Computed values

| Formula | Symmetry | System | Functional | Remark | Result | experimental value |
|---|---|---|---|---|---|---|
| RbK2F3 | Immm | - | r2SCAN-L | - | electron effective mass m* 0.56 mₑ | - |
| Ba₂SrAs₄ | Fdd2 | Ba monovacancy, under the most favorable growth conditions for the defect | r2SCAN+rVV10 with HSE06 band edges | further charges may be stable | E_form at the VBM (q = -2) 3.21 eV | - |
| KNpSn₂Cl₈ | P1̄ | - | r2SCAN+U | - | formation energy -1.7 eV per atom | - |
| amorphous Si2N2O | - | interstitial Li, mean over sites | HSE | this method failed its lab check in oxides; a learned potential made the glass; the carrier often lies away from the defect | (+1/0) defect level above the top of the valence band 3.60 eV; (+1/0) defect level below the bottom of the conduction band 1.09 eV | - |
| Sn₃S₂Se₄ | P3̄m1 | - | r2SCAN+rVV10 | - | formation energy -0.5 eV per atom | - |
| K₂MnF₅·H₂O | P2₁/m | - | r2SCAN+U | - | distance to the convex hull 0.0 meV atom⁻¹; density ρ 2.79 g/cm³ | density 2.71 g/cm³ (298 K, pycnometry) |
| C₁₆H₁₂O₂S₂ | P2₁/c | - | r2SCAN+rVV10 | - | formation energy -0.1 eV per atom | - |
| Rb₂Tl₂HgBr₆ | C2/m | - | r2SCAN+rVV10 | - | distance to the convex hull 69 meV atom⁻¹; cohesive energy (E_coh) 2.63 eV per atom; density ρ 5.16 g/cm³; ΔHf (incl. SOC) -1.137 eV per atom | - |
| FeSi | P6/mmm | - | MACE-MPA-0 (machine-learned potential) | - | lowest zone-center optical phonon frequency (negative if imaginary) 82.54 cm^-1 | - |
| Sr₄SiAt₄ | C2/m | - | r2SCAN+rVV10 | - | Si 3p orbital occupancy per atom 4.5; occupied Si 3p band centre relative to the VBM -0.63 eV; At 6p orbital occupancy per atom 5.7; occupied At 6p band centre relative to the VBM -3.96 eV | - |
| CsCl-type IrGa | Pm3̄m | neutral Ga monovacancy, at the Ga-rich extreme | r²SCAN | - | energy of formation with atoms fixed at their unrelaxed positions 0.43 eV; change in total magnetic moment 0.0 μ_B | - |
| Sb4Te3 | R-3m | at 300 K | r2SCAN+rVV10 | - | phonon frequency below which 50% of the heat is carried 44 cm^-1; phonon frequency below which 90% of the heat is carried 111 cm^-1 | - |